DFT results

Task: estimate the r²SCAN result for orthorhombic PdKH2 [Cmcm].
Answer: unit-cell volume (16 atoms) 287.4 Å³

Task: estimate the PBE+D3 result for monoclinic Al2GaBAs4 [Cm].
Answer: cell volume 676.9 Å³ and number of atoms in the cell 32